DFT results

AgCo$_2$Nb (Pm$\bar{3}$m); PBEsol; formation energy per atom 0.10 eV atom⁻¹
PuNi$_2$O$_6$ (Pnnm); r2SCAN+U; formation energy per atom -1.66 eV atom⁻¹